Q: What does r²SCAN+rVV10 give for KC6HO4Cl2·2H2O (space group P21/c)?
A: The second-order elastic constant C44 is 8.8 GPa, the second-order elastic constant C55 is 8.4 GPa, the second-order elastic constant C66 is 11.1 GPa, the second-order elastic constant C15 is 7.8 GPa, the second-order elastic constant C25 is 1.9 GPa and the second-order elastic constant C35 is 1.5 GPa.

Task: estimate the r2SCAN result for Ti4GeSi7 (space group I212121).
Answer: second-order elastic constant C11 317 GPa, second-order elastic constant C12 27.1 GPa, second-order elastic constant C13 22.8 GPa, second-order elastic constant C22 412 GPa, second-order elastic constant C23 89.1 GPa and second-order elastic constant C33 322 GPa

Q: What does r²SCAN+U give for CoF6Rh (space group P-1)?
A: The second-order elastic constant C11 is 67.1 GPa, the second-order elastic constant C12 is 7.0 GPa, the second-order elastic constant C13 is 34.5 GPa, the second-order elastic constant C22 is 63.3 GPa, the second-order elastic constant C23 is 35.5 GPa and the second-order elastic constant C33 is 91.8 GPa.

Task: estimate the r²SCAN and HSE06 result for Ca11Mn2N10 (space group Cm).
Answer: second-order elastic constant C44 22.0 GPa, second-order elastic constant C55 20.7 GPa, second-order elastic constant C66 29.3 GPa, second-order elastic constant C15 -8.1 GPa, second-order elastic constant C25 -4.8 GPa and second-order elastic constant C35 -3.8 GPa

Task: estimate the r2SCAN result for Rh4SbSn3 (space group Pm).
Answer: second-order elastic constant C11 245 GPa, second-order elastic constant C12 140 GPa, second-order elastic constant C13 114 GPa, second-order elastic constant C22 153 GPa, second-order elastic constant C23 111 GPa and second-order elastic constant C33 151 GPa

Q: What does r²SCAN+rVV10 give for manganese bismuth telluride (space group C2/m)?
A: The second-order elastic constant C44 is 4.1 GPa, the second-order elastic constant C55 is 16.6 GPa, the second-order elastic constant C66 is 30.7 GPa, the second-order elastic constant C15 is -1.3 GPa, the second-order elastic constant C25 is 1.2 GPa and the second-order elastic constant C35 is 0.5 GPa.

Task: estimate the r2SCAN result for Ba6Ga3O (space group P21).
Answer: second-order elastic constant C11 29.5 GPa, second-order elastic constant C12 10.8 GPa, second-order elastic constant C13 17.6 GPa, second-order elastic constant C22 29.8 GPa, second-order elastic constant C23 4.3 GPa and second-order elastic constant C33 26.9 GPa

Task: estimate the r2SCAN result for AuAsO3 (space group C2/m).
Answer: second-order elastic constant C11 200 GPa, second-order elastic constant C12 95.8 GPa, second-order elastic constant C13 42.3 GPa, second-order elastic constant C22 222 GPa, second-order elastic constant C23 34.9 GPa and second-order elastic constant C33 346 GPa

Q: What does r²SCAN+rVV10 give for Ba2GeSe2Te2 (space group P21/m)?
A: The second-order elastic constant C46 is -2.0 GPa.

Task: estimate the r2SCAN result for GaRuY3 (space group Fmmm).
Answer: second-order elastic constant C44 7.6 GPa, second-order elastic constant C55 24.7 GPa and second-order elastic constant C66 12.6 GPa

Task: estimate the r2SCAN result for Cu4Y (space group I4/mmm).
Answer: second-order elastic constant C11 162 GPa, second-order elastic constant C12 104 GPa, second-order elastic constant C13 73.6 GPa, second-order elastic constant C33 165 GPa, second-order elastic constant C44 2.5 GPa and second-order elastic constant C66 40.2 GPa

Task: estimate the r2SCAN result for PbWO3(SeO3) (space group P-1).
Answer: second-order elastic constant C24 -1.6 GPa, second-order elastic constant C25 -0.1 GPa, second-order elastic constant C26 0.6 GPa, second-order elastic constant C34 1.9 GPa, second-order elastic constant C35 -6.0 GPa and second-order elastic constant C36 1.0 GPa

Q: What does r2SCAN give for silver ditungstate (space group P-1)?
A: The second-order elastic constant C44 is 32.1 GPa, the second-order elastic constant C55 is 29.9 GPa, the second-order elastic constant C66 is 21.7 GPa, the second-order elastic constant C14 is 11.1 GPa, the second-order elastic constant C15 is 7.3 GPa and the second-order elastic constant C16 is 3.0 GPa.

Q: What does r²SCAN+rVV10 give for In2Se3Sn (space group P21/m)?
A: The second-order elastic constant C46 is -1.6 GPa.

Task: estimate the r2SCAN result for Ca2LaNbO6 (space group P21/c).
Answer: second-order elastic constant C11 218 GPa, second-order elastic constant C12 103 GPa, second-order elastic constant C13 83.0 GPa, second-order elastic constant C22 249 GPa, second-order elastic constant C23 76.9 GPa and second-order elastic constant C33 208 GPa

Q: What does r²SCAN+rVV10 give for In2S3TeZn (space group P1)?
A: The second-order elastic constant C11 is 52.7 GPa, the second-order elastic constant C12 is 35.2 GPa, the second-order elastic constant C13 is 32.0 GPa, the second-order elastic constant C22 is 55.5 GPa, the second-order elastic constant C23 is 32.0 GPa and the second-order elastic constant C33 is 58.2 GPa.

Task: estimate the r²SCAN+rVV10 result for Ag2BaGeS2Se2 (space group C2).
Answer: second-order elastic constant C11 55.5 GPa, second-order elastic constant C12 36.9 GPa, second-order elastic constant C13 23.0 GPa, second-order elastic constant C22 101 GPa, second-order elastic constant C23 42.3 GPa and second-order elastic constant C33 58.2 GPa

Task: estimate the r2SCAN result for Th2Pd (space group I4/mcm).
Answer: second-order elastic constant C11 134 GPa, second-order elastic constant C12 83.7 GPa, second-order elastic constant C13 61.0 GPa, second-order elastic constant C33 106 GPa, second-order elastic constant C44 25.7 GPa and second-order elastic constant C66 7.5 GPa

Task: estimate the r²SCAN+rVV10 result for nickel phosphorus trisulfide (space group C2/m).
Answer: second-order elastic constant C44 8.6 GPa, second-order elastic constant C55 9.3 GPa, second-order elastic constant C66 58.2 GPa, second-order elastic constant C15 1.6 GPa, second-order elastic constant C25 -1.5 GPa and second-order elastic constant C35 0.3 GPa

Task: estimate the r2SCAN result for zirconium pyroarsenate (space group P21/c).
Answer: second-order elastic constant C44 35.1 GPa, second-order elastic constant C55 23.5 GPa, second-order elastic constant C66 33.6 GPa, second-order elastic constant C15 2.9 GPa, second-order elastic constant C25 -5.2 GPa and second-order elastic constant C35 8.0 GPa

Task: estimate the r2SCAN result for Te2Ti6V (space group P-62m).
Answer: second-order elastic constant C11 180 GPa, second-order elastic constant C12 110 GPa, second-order elastic constant C13 76.4 GPa, second-order elastic constant C33 152 GPa and second-order elastic constant C44 67.6 GPa

Q: What does r2SCAN give for In4RuY5 (space group P4/mmm)?
A: The second-order elastic constant C11 is 106 GPa, the second-order elastic constant C12 is 35.5 GPa, the second-order elastic constant C13 is 67.9 GPa, the second-order elastic constant C33 is 69.7 GPa, the second-order elastic constant C44 is 49.5 GPa and the second-order elastic constant C66 is 44.0 GPa.

Q: What does r2SCAN give for FePd3Pt2 (space group Cmmm)?
A: The second-order elastic constant C44 is 101 GPa, the second-order elastic constant C55 is 105 GPa and the second-order elastic constant C66 is 109 GPa.

Q: What does r²SCAN+U give for Ba3MoO9Sn2 (space group C2/m)?
A: The second-order elastic constant C11 is 282 GPa, the second-order elastic constant C12 is 93.9 GPa, the second-order elastic constant C13 is 107 GPa, the second-order elastic constant C22 is 305 GPa, the second-order elastic constant C23 is 97.0 GPa and the second-order elastic constant C33 is 288 GPa.